First-principles data

We ran GGA-PBEsol on Na3LiPo4Se4S4 [C222] and found that its unit-cell volume (32 atoms) is 783.8 Å³.